First-principles data

Compound & Space group & Theory & Result \\
\hline
magnesium cadmium zinc sulfide (MgCdZnS$_{3}$) & No. 1 & DFT-PBEsol & unit cell volume (12 atoms) 264.3 Å³; volume per atom 22.02 Å³ \\
Y$_{8}$Ge$_{3}$AsS$_{4}$ & No. 166 & DFT-r2SCAN & unit cell volume (hexagonal axes) 1128 Å³; number of formula units Z 3; volume per atom 23.49 Å³ \\
K$_{2}$BaAu$_{4}$ intermetallic & No. 166 & DFT-r2SCAN & unit cell volume (hexagonal axes, Z = 3) 763.8 Å³ \\
MgIrZnSi & P-3m1 & DFT-r2SCAN & unit cell volume 124.6 Å³; number of formula units Z 2 \\
cubic antiperovskite Ni$_{3}$ZnN & - & DFT-r2SCAN & unit cell volume 51.65 Å³; number of formula units Z 1 \\
AlTi$_{3}$N$_{2}$ MAX phase & - & DFT-r2SCAN & unit cell volume (Z = 2) 142.2 Å³ \\
Ga$_{2}$Al$_{4}$Sb$_{3}$As$_{3}$ & No. 156 & DFT (LDA) & unit cell volume 301.1 Å³; number of formula units Z 1; volume per atom 25.09 Å³ \\
lithium bismuth telluride (LiBiTe$_{2}$) & No. 166 & PW91 & unit cell volume (hexagonal axes) 359.5 Å³; number of atoms in the cell 12; volume per atom 29.96 Å³ \\
Au$_{2}$Ni$_{2}$Pd$_{2}$InGe & No. 156 & SevenNet-l3i5 (machine-learned potential) & unit cell volume (Z = 2) 259.2 Å³; volume per atom 16.20 Å³ \\
In$_{5}$P$_{3}$As$_{2}$ & No. 119 & PET-OMat-S (machine-learned potential) & unit cell volume (20 atoms) 553.9 Å³ \\
K$_{2}$FeGe$_{3}$Se$_{8}$ & No. 4 & rev-vdW-DF2 & unit cell volume (Z = 4) 1583 Å³ \\
barium strontium magnesium arsenide (BaSr$_{3}$Mg$_{2}$As$_{4}$) & No. 8 & r2SCAN+SOC & unit cell volume 597.9 Å³; number of formula units Z 2 \\
Zn$_{2}$Be$_{4}$SeS$_{5}$ & No. 8 & r2SCAN+rVV10 & unit cell volume 391.4 Å³; number of atoms in the cell 24 \\
Fe$_{2}$CoAl$_{2}$Ga$_{2}$ intermetallic & No. 69 & DFT-PBEsol & unit cell volume (28 atoms) 361.8 Å³ \\
zirconium silicide (ZrSi$_{3}$) & No. 63 & DFT-r2SCAN & unit cell volume 265.1 Å³; number of atoms in the cell 16 \\
Zr2B & C2/m & DFT-r2SCAN & unit cell volume (Z = 4) 203.4 Å³ \\